tetragonal Ga6CoLa in P4/mmm, No. 123 was studied in BEEF-vdW, where its conventional cell volume (Z = 1) equals 149.5 Å³ and its volume per atom equals 18.69 Å³.

TaNb3N4 in C2 was studied in MACE-MPA-0 (machine-learned potential), where its conventional cell volume equals 175.6 Å³ and its number of atoms in the cell equals 16.

A-lanthanum(III) oxide was studied in PET-OMat-S (machine-learned potential), where its conventional cell volume equals 82.94 Å³, its number of formula units Z equals 1 and its volume per atom equals 16.59 Å³.

Within rVV10, monoclinic BiSb5S2Te7 in Cm, No. 8 is found to have a conventional cell volume (30 atoms) of 976.0 Å³.

Within r2SCAN, orthorhombic Li2CsSb in Pmmn, No. 59 is found to have a conventional cell volume of 256.3 Å³ and a number of atoms in the cell of 8.

Within PBE, cubic perovskite cadmium titanium oxide is found to have a conventional cell volume (5 atoms) of 58.79 Å³.

Within r2SCAN, tetragonal GaInAs2 in P4/mmm, No. 123 is found to have a conventional cell volume (4 atoms) of 84.41 Å³.

Within r2SCAN, tetragonal Be4CsAs3 in P4/mmm, No. 123 is found to have a conventional cell volume of 151.2 Å³, a number of atoms in the cell of 8 and a volume per atom of 18.90 Å³.

tetragonal Bi2LuO4I in P4/mmm, No. 123 was studied in r2SCAN, where its conventional cell volume equals 145.8 Å³ and its number of atoms in the cell equals 8.

tetragonal ZnPbH4 in P4/mmm, No. 123 was studied in PBEsol (remark: doubtful: it relaxed to a cell whose proportions differ from the given one's by over 8%), where its conventional cell volume equals 64.17 Å³ and its number of formula units Z equals 1.

Within r2SCAN, triclinic ScYS4 in P-1, No. 2 is found to have a conventional cell volume (12 atoms) of 255.8 Å³.

TbInSiO5 in P-1 was studied in r2SCAN+rVV10, where its conventional cell volume equals 393.6 Å³, its number of formula units Z equals 4 and its volume per atom equals 12.30 Å³.

ScGa3N4 in Pm-3m was studied in PBE, where its conventional cell volume (8 atoms) equals 82.70 Å³.

tetragonal AlInP2 in P-4m2, No. 115 was studied in GFN1-xTB (tight binding), where its conventional cell volume equals 95.01 Å³ and its number of atoms in the cell equals 4.

orthorhombic AlInN2 in Pna21, No. 33 was studied in PBEsol, where its conventional cell volume equals 203.4 Å³ and its number of formula units Z equals 4.

Zr3GaP in Cmcm was studied in r2SCAN, where its conventional cell volume (20 atoms) equals 403.8 Å³.

Within HSE06, cubic KPN2 in Fd-3m, No. 227 is found to have a conventional cell volume (Z = 8) of 405.3 Å³ and a volume per atom of 12.67 Å³.

Ga2Te5 in I4/m was studied in PET-OMat-S (machine-learned potential), where its conventional cell volume (14 atoms) equals 475.4 Å³ and its volume per atom equals 33.95 Å³.

Within rVV10, monoclinic Mo2W2Se7Te in Cm, No. 8 is found to have a conventional cell volume of 529.2 Å³, a number of atoms in the cell of 24 and a volume per atom of 22.05 Å³.

Within PBEsol, hexagonal ZnKSb in P63/mmc, No. 194 is found to have a conventional cell volume (Z = 2) of 183.2 Å³.

Within r2SCAN+rVV10, triclinic NpCaLi2Br8 in P-1, No. 2 is found to have a conventional cell volume of 367.8 Å³, a number of formula units Z of 1 and a volume per atom of 30.65 Å³.

Within TM, trigonal MgBa2H6 in P-3m1, No. 164 is found to have a conventional cell volume (9 atoms) of 122.5 Å³.

Within rev-vdW-DF2, hexagonal AlBN2 in P-6m2, No. 187 is found to have a conventional cell volume of 49.68 Å³ and a number of atoms in the cell of 4.

Within PET-MAD-S 1.6 (machine-learned potential), LaLi3Al2 in P6/mmm is found to have a conventional cell volume (6 atoms) of 125.8 Å³.